When Y5AuZn2 [I4/mcm] is calculated with r2SCAN meta-GGA, the permittivity at 633 nm (ε1) is -8.8 and the permittivity at 633 nm (ε2) is 12.
We ran r2SCAN+rVV10 on Ba6P2NF3 [C2/m] and found that its field gradient Vzz (P) is 2.69 ×10²¹ V/m², its field gradient's asymmetry (P) is 0.04, its field gradient Vzz (N) is -0.46 ×10²¹ V/m², its field gradient's asymmetry (N) is 0.04, its quadrupole coupling size (N) is 0.226 MHz and its highest NQR line (N) is 0.172 MHz.
When a (001) slab of beta-TiCu4 (19.2 Å film) is calculated with HSE06 hybrid DFT (remark: doubtful: it includes the strain energy of another functional's geometry), the surface energy is 1.81 J/m2.
We ran r2SCANh on NaAu3HfTe4 [P-43m] (+3.6% biaxial strain in the (001) plane) and found that its calculated band gap is 1.10 eV.
We ran r2SCAN meta-GGA on YZnIn [P-6m2] and found that its electrons per atom (filled shells, In 5p) is 2.8 and its band centre from the Fermi level (filled shells, In 5p) is -2.40 eV.
We ran r2SCAN+rVV10 on Ba2CuGa [R3m] and found that its layer thickness between outermost nuclei is 4.04 Å, its layer strain when freed is 1.7 %, its layer spacing in the crystal is 8.72 Å and its shortest contact between layers is 5.16 Å.
We ran r2SCAN meta-GGA on Rh5Cd [P4/mmm] (-1.2% uniaxial strain along [110]) and found that its lowest optical phonon at the zone centre (negative if imaginary) is 78.96 cm⁻¹.
When AlBO3 [C2/m] is calculated with HSE06 hybrid DFT, the calculated band gap is 8.31 eV.
When interstitial H in Zn4V2O9 [P21] (in the growth that favours it most) is calculated with r2SCAN with HSE06 band edges, the formation energy with Fermi level at valence band top (charge +1) is -1.96 eV, the formation energy with Fermi level at valence band top (charge 0) is 1.05 eV and the formation energy with Fermi level at valence band top (charge -1) is 5.46 eV.
We ran r2SCAN meta-GGA on Sr3Ga10GeO20 [C2/m] and found that its nearest neighbours (Ga–O) is 1.81 Å, its nearest neighbours (Ge–O) is 1.87 Å and its nearest neighbours (Sr–O) is 2.49 Å.
We ran r2SCAN+rVV10 on amorphous Si51La30Zr19 oxynitride with 35% N (remark: a learned potential made the glass) and found that its density is 4.60 g/cm³.
When Si-B-O-N glass (cation ratio Si:B = 90:10, N/(N+O) = 0.2) is calculated with r2SCAN+rVV10 (remark: a learned potential made the glass), the harmonic heat capacity (100 K) is 0.243 J/(g K), the harmonic heat capacity (150 K) is 0.394 J/(g K), the harmonic heat capacity (200 K) is 0.526 J/(g K), the harmonic heat capacity (250 K) is 0.638 J/(g K), the harmonic heat capacity (300 K) is 0.734 J/(g K) and the harmonic heat capacity (400 K) is 0.883 J/(g K).
We ran DFT-LDA on Ca3Cu2O5 [Immm] (+0.5% biaxial strain in the (010) plane) and found that its density of states within about 0.2 eV of the Fermi level is 0.234 states/eV per atom.
We ran HSE06 hybrid DFT on V4SiC2S [P-6m2] and found that its energy of formation is -0.74 eV/atom.
We ran r2SCAN with HSE06 band edges on interstitial Se in ZnBe3Se4 [P-43m] (in the growth that favours it most) (remark: further charges may be stable) and found that its formation energy with Fermi level at valence band top (charge +2) is 2.16 eV, its formation energy with Fermi level at valence band top (charge +1) is 2.74 eV, its formation energy with Fermi level at valence band top (charge 0) is 3.21 eV and its formation energy with Fermi level at valence band top (charge -2) is 9.42 eV.
We ran r2SCAN meta-GGA on Cu3Au4In [I4/mmm] and found that its bulk modulus is 141 GPa.
When RhPd4In5 [P4/mmm] is calculated with r2SCAN meta-GGA, the energy of formation is -0.55 eV/atom.
When MgHf2N3 [Pnma] is calculated with r2SCAN, from the optical spectrum, the plasma energy of the free electrons is 5.03 eV.
We ran r2SCAN+U shifted to the HSE06 gap on CaMn2O4 [Pnma] and found that its calculated onset above band gap is 0.01 eV, its onset of direct absorption at 10 per μm is 3.19 eV, its direct absorption at 589 nm is 2.2 per μm and its efficiency of an ideal solar cell 0.5 μm thick by direct absorption is 25.7 %.
We ran r2SCAN meta-GGA on Ba2PmSbO6 [Fm-3m] and found that its energy of formation is -2.88 eV/atom.
We ran r2SCAN+U and HSE06 on BaCaMn2O5 [P4/mmm] and found that its highest polar longitudinal frequency is 743 cm-1.
We ran r2SCAN meta-GGA on BaPd2H4 [I41/a] and found that its mean Bader basin volume (Ba) is 25.9 Å³, its mean Bader basin volume (Pd) is 20.0 Å³ and its mean Bader basin volume (H) is 5.5 Å³.
When HgIr2S4 [Fd-3m] (at 300 K) is calculated with r2SCAN meta-GGA, the frequency below which heat is carried in 100 nm grains (50%) is 89 cm-1 and the frequency below which heat is carried in 100 nm grains (90%) is 164 cm-1.
We ran r2SCAN+U on NiCr3(PO4)4 [Pm] and found that its elastic constant (C46) is 0.8 GPa.